Calculated properties

When AcSnSbO₆ in P3̄1c is calculated with DFT (r2SCAN), the per-atom electron population of the occupied Sn(5p) states is 0.9, the tin 5p band centre (filled states only, valence band top at zero) is -3.22 eV, the per-atom electron population of the occupied Sb(5s) states is 0.7, the antimony 5s band centre (filled states only, valence band top at zero) is -7.20 eV, the per-atom electron population of the occupied Sb(5p) states is 1.1 and the antimony 5p band centre (filled states only, valence band top at zero) is -3.87 eV.
When ordered In₀.₂₅Ga₀.₇₅S in P3m1 is calculated with r2SCAN+rVV10, the ρ is 4.13 g/cm^3, the formation energy with respect to competing phases is 28 meV/atom and the E_coh is 3.74 eV/atom.
We ran DFT (r2SCAN) on ordered Zr₀.₅Ti₁.₅Mn in P4/mmm and found that its density of states at the Fermi level is 0.96 per eV per atom.
When Nb(AsF₆)F₄ in P1̄ is calculated with r2SCAN+rVV10, the computed min. direct gap is 5.42 eV.